First-principles data

thallium silver gallium sulfide TlAg₃Ga₂₀S₃₂ (I4̄2m) by HSE06 -> magnetic moment 0.00 μB/formula unit
Ca4Ta6O19 (I23) by r2SCAN+rVV10 -> net moment per formula unit 0.00 μB
CoPt2Ni (Pmmm) by revTPSS -> magnetic moment per formula unit 3.43 μB
Ba₂Ge₅Si (Amm2) by r2SCAN+rVV10 -> M_tot 0.00 μB per formula unit